Simulation summary

When Gd3CoAl3Ge2 [P-62m] is calculated with r²SCAN, the mean Bader basin volume (Gd) is 17.9 Å³, the mean Bader basin volume (Co) is 23.0 Å³, the mean Bader basin volume (Al) is 14.2 Å³ and the mean Bader basin volume (Ge) is 28.6 Å³.